VPtSe4 (C2/m); r²SCAN+rVV10 (remark: another spin order may be lower); magnetic moment: 1.27 μB/formula unit
Mg2Hf3Pd2 (I4/mmm); r²SCAN; total spin moment: 0.00 μB/formula unit